{"compound": "hexagonal PuOs3B2", "space_group": "P6/mmm", "method": "r²SCAN", "interband ε2 (3 eV)": 17, "interband ε2 (5 eV)": 11}
{"compound": "hexagonal Y3Ga3AlGe2", "space_group": "P-62m", "method": "r²SCAN", "interband ε2 (0.5 eV)": 70, "interband ε2 (0.75 eV)": 44, "interband ε2 (1 eV)": 45, "interband ε2 (1.25 eV)": 45, "interband ε2 (1.5 eV)": 40, "interband ε2 (2 eV)": 25}
{"compound": "rhombohedral titanium sesquisulfide", "space_group": "R-3", "method": "r²SCAN", "interband ε2 (3 eV)": 7.2, "interband ε2 (5 eV)": 8.5}
{"compound": "rhombohedral TaV2C2", "space_group": "R-3m", "method": "r²SCAN", "interband ε2 (0.5 eV)": 63, "interband ε2 (0.75 eV)": 31, "interband ε2 (1 eV)": 26, "interband ε2 (1.25 eV)": 30, "interband ε2 (1.5 eV)": 27, "interband ε2 (2 eV)": 22}
{"compound": "tetragonal RhIr8", "space_group": "I4/mmm", "method": "r²SCAN", "interband ε2 (0.5 eV)": 95, "interband ε2 (0.75 eV)": 62, "interband ε2 (1 eV)": 48, "interband ε2 (1.25 eV)": 39, "interband ε2 (1.5 eV)": 36, "interband ε2 (2 eV)": 36}
{"compound": "tetragonal Nb7Au", "space_group": "P4/mmm", "method": "r²SCAN", "interband ε2 (0.5 eV)": 106, "interband ε2 (0.75 eV)": 71, "interband ε2 (1 eV)": 60, "interband ε2 (1.25 eV)": 44, "interband ε2 (1.5 eV)": 36, "interband ε2 (2 eV)": 29}
{"compound": "rhombohedral Sr3Ag2In7", "space_group": "R-3m", "method": "r²SCAN", "interband ε2 (0.5 eV)": 81, "interband ε2 (0.75 eV)": 52, "interband ε2 (1 eV)": 42, "interband ε2 (1.25 eV)": 29, "interband ε2 (1.5 eV)": 24, "interband ε2 (2 eV)": 15}
{"compound": "monoclinic Ti2Mo3Si4", "space_group": "P2_1/c", "method": "r²SCAN", "interband ε2 (0.5 eV)": 98, "interband ε2 (0.75 eV)": 64, "interband ε2 (1 eV)": 40, "interband ε2 (1.25 eV)": 32, "interband ε2 (1.5 eV)": 23, "interband ε2 (2 eV)": 16}
{"compound": "tetragonal DyZn5Al3", "space_group": "I4/mmm", "method": "r²SCAN", "interband ε2 (0.5 eV)": 107, "interband ε2 (0.75 eV)": 75, "interband ε2 (1 eV)": 65, "interband ε2 (1.25 eV)": 57, "interband ε2 (1.5 eV)": 51, "interband ε2 (2 eV)": 33}
{"compound": "tetragonal CuAmOSe", "space_group": "P4/nmm", "method": "r²SCAN", "interband ε2 (0.5 eV)": 15, "interband ε2 (0.75 eV)": 7.2, "interband ε2 (1 eV)": 4.0, "interband ε2 (1.25 eV)": 2.9, "interband ε2 (1.5 eV)": 2.2, "interband ε2 (2 eV)": 0.96}
{"compound": "Y2MgRh5Ge2", "space_group": "P4/mbm", "method": "r²SCAN", "interband ε2 (3 eV)": 9.5, "interband ε2 (5 eV)": 8.4}
{"compound": "orthorhombic CaMg6Al", "space_group": "Amm2", "method": "r²SCAN", "interband ε2 (0.5 eV)": 132, "interband ε2 (0.75 eV)": 64, "interband ε2 (1 eV)": 40, "interband ε2 (1.25 eV)": 38, "interband ε2 (1.5 eV)": 34, "interband ε2 (2 eV)": 15}
{"compound": "orthorhombic HoRhZn", "space_group": "Pnma", "method": "r²SCAN", "interband ε2 (0.5 eV)": 70, "interband ε2 (0.75 eV)": 39, "interband ε2 (1 eV)": 36, "interband ε2 (1.25 eV)": 29, "interband ε2 (1.5 eV)": 25, "interband ε2 (2 eV)": 22}
{"compound": "tetragonal Mg3Pt4Cu", "space_group": "P4/mmm", "method": "r²SCAN", "interband ε2 (3 eV)": 11, "interband ε2 (5 eV)": 6.3}
{"compound": "CaCu2In3", "space_group": "Cmcm", "method": "r²SCAN", "interband ε2 (3 eV)": 13, "interband ε2 (5 eV)": 5.2}
{"compound": "MnPt2", "space_group": "Cmcm", "method": "r²SCAN", "interband ε2 (3 eV)": 16, "interband ε2 (5 eV)": 5.8}